First-principles data

We ran DFT (r2SCAN) on Nb3N4 (space group Pbcn) and found that its enthalpy of formation is -1.16 eV atom⁻¹.

We ran r²SCAN+U on vanadium(III) sulphate (space group R-3) and found that its enthalpy of formation is -1.86 eV atom⁻¹.

When In3Ga2P2As3 (space group Cm) is calculated with DFT (r2SCAN), the enthalpy of formation is -0.40 eV atom⁻¹.

We ran DFT (r2SCAN) on LaAu (space group Cmcm) and found that its enthalpy of formation is -0.90 eV atom⁻¹.

We ran DFT (r2SCAN) on Cu2CdSnSSe3 (space group Cm) and found that its enthalpy of formation is -0.47 eV atom⁻¹.

When Zr2TiVS8 (space group P-3m1) is calculated with rev-vdW-DF2, the enthalpy of formation is -1.42 eV atom⁻¹.

When Mg2V4CN (space group P-3m1) is calculated with optB86b-vdW, the enthalpy of formation is -0.47 eV atom⁻¹.

We ran HSE06+D3 on NaYTe4O10 (space group P4_2/nbc) and found that its enthalpy of formation is -1.60 eV atom⁻¹.